Simulation summary

| Formula | Space group | Functional | Average volume per atom [Å³/atom] |
|---|---|---|---|
| yttrium nickel germanide YNi$_{5}$Ge$_{2}$ | No. 71 | r2SCAN | 14 |
| potassium lead antimonide K$_{2}$PbSb$_{2}$ | No. 72 | HISS | 42 |